DFT results

orthorhombic Mg4Sc4CoNi (space group Cmmm) was studied in DFT (LDA) (remark: doubtful: it includes the strain energy of another functional's geometry), where its mixing energy relative to Mg2Sc2Co and Mg2Sc2Ni in the I4/mmm structure equals 3.411 meV per atom.